Computed values

When Bi4As2S3 in P-3m1 is calculated with G0W0@r2SCAN, the calculated E_g (G0W0) is 0.88 eV.